DFT results

r²SCAN run on WMo2C3 (P-62m) finished: volume of the conventional unit cell (6 atoms) = 62.22 Å³
HSEsol+SOC run on trigonal CuAgZn (No. 156) finished: volume of the conventional unit cell (3 atoms) = 42.81 Å³